Y2CaH4O2 [P-3m1, no. 164]
functional: DFT (r2SCAN)
unit cell volume (9 atoms): 112.2 Å³

Zn2Rh3Mo [P4/mmm, no. 123]
functional: PET-OMat-S (machine-learned potential)
cell volume (6 atoms): 84.74 Å³

YSiO [Cmcm, no. 63]
functional: DFT-PBEsol
unit cell volume: 203.9 Å³
number of atoms in the cell: 12

NbTi4C3N2 [R-3m, no. 166]
functional: DFT (r2SCAN)
unit cell volume (hexagonal axes): 303.3 Å³
number of formula units Z: 3

As2SeTe2 [R-3m, no. 166]
functional: optB88-vdW
unit cell volume (hexagonal axes, Z = 3): 420.8 Å³
volume per atom: 28.05 Å³

BaCu2As2 [I4/mmm]
functional: PET-MAD-S 1.6 (machine-learned potential)
unit cell volume: 207.3 Å³
number of atoms in the cell: 10

Ni3Ti [Fmmm, no. 69]
functional: EAM (force field)
conventional cell volume: 195.1 Å³
number of formula units Z: 4

WLaBaLiO6 [I-4, no. 82]
functional: hybrid DFT (HSE06)
unit cell volume (20 atoms): 258.4 Å³